DFT results

Formula	Symmetry	Method	Result
Zr3AlN	Cmcm, orthorhombic	PBEsol, quasi-harmonic to first order, at constant pressure, with the electrons' part, if any	heat capacity at constant pressure at 300 K by PBEsol 111.0 J/(mol K)
CaPd2P2	Fmmm, orthorhombic	PBEsol	directionally averaged linear coefficient of thermal expansion (CTE) at room temperature 13.93 ppm/°C; mode-averaged Grüneisen parameter at room temperature 2.228; Cp at room temperature 119.45 J/(mol K); entropy (298.15 K) 161.00 J/(mol K)